First-principles data

barium zinc nickel fluoride BaZnNiF$_7$ [P2$_1$/c] / r²SCAN+U / effective density of states for holes at room temperature: 3.5e+20 per cm³ / VB1–VB2 splitting in the spin channel of the VBM: 0.00 eV / energy distance to the opposite-spin VBM: 0.13 eV
Ruddlesden-Popper SrLa2Al2O7 [I4/mmm], Al on La's site, in the growth that favours it most / r²SCAN with HSE06 band edges / midgap formation energy: 2.68 eV
C$_2$Cl$_4$N$_3$As [Cmcm] / r2SCAN (remark: doubtful) / hole effective mass m$_h$* harmonically averaged over directions: 1.927 m_e
manganese tungsten silicide Mn$_2$WSi [P4/mmm] / r2SCAN / V/N: 12.0 Å³ per atom
Pt8Ga3Ge [Pm] / r2SCAN / Drude plasma frequency: 3.15 eV / v$_F$,rms: 4.24 ×10⁵ m/s / ρ$_0$ × λ: 22.6 ×10⁻¹⁶ Ω m² / smallest intraband plasma frequency: 2.34 eV / maximum plasma frequency: 3.89 eV / ρλ product along the best axis: 15.8 ×10⁻¹⁶ Ω m²
P3N3Br3F3 [Cmc21] / HSE06 / theoretical energy band gap: 5.94 eV
C$_8$H$_{14}$ClGaN$_6$S$_2$ [P$\bar{1}$] / r²SCAN+rVV10 / V/N: 10.4 Å³ per atom
RbOCN [Ima2] / r²SCAN shifted to the HSE06 gap / RI at 589 nm (along a): 1.47 / b-axis refractive index at 589 nm: 1.65 / refractive index at 589 nm for light polarized along c: 1.66
rutile-type RuO$_2$ / PBEsol / lowest zone-centre optic mode frequency (negative when imaginary): 180.0 cm-1
orthorhombic BaNi$_2$P$_4$ (121) surface, non-spin-polarized / r2SCAN / work function: 3.87 eV
Ca$_4$SbAsO [I4mm], p-type conduction / HSE06+SOC / S at carrier concentration 1e+18 cm⁻³ and T = 900 K: 606 uV/K / S at carrier concentration 1e+19 cm⁻³ and T = 900 K: 409 uV/K / S at carrier concentration 1e+20 cm⁻³ and T = 900 K: 228 uV/K / S at carrier concentration 1e+21 cm⁻³ and T = 900 K: 96 uV/K
double perovskite La$_2$CoFeO$_6$ [R$\bar{3}$], T = 300 K / r²SCAN+U / third-order anharmonic force in classically sampled thermal configurations as a percent of the harmonic force: 14 / percentage of the inverse lifetime of heat-carrying phonons due to four-phonon collisions: 16 / coherence contribution to lattice thermal conductivity in percent: 13